DFT results

PBEsol+DMFT at 600 K, paramagnetic gives BaLaCoRuO6 in P21 (double counting: following, kelvin: 600) a paramagnetic DFT+DMFT gap of 1.2 eV, a max. long-lived local moment m<sub>z</sub> (DMFT, PM phase) of 2.78 μ_B and a largest DMFT instantaneous local moment m<sub>inst</sub> along the spin quantisation axis of 2.82 μ_B.